DFT results

formula	space group	method	result
orthorhombic B2CeRu	#62	r2SCAN	solar absorptance of an opaque sample 46 %; daylight transmission at 10 nm thickness 21 %; bandwidth of hyperbolic dispersion 0.00 eV; mean interband ε″ (800–2500 nm) 33
Au2GeBi	R3m	r2SCAN	modulus of the bismuth nuclear quadrupole coupling e²Qq/h 19.9 MHz; highest ν_NQR(Bi) 3.31 MHz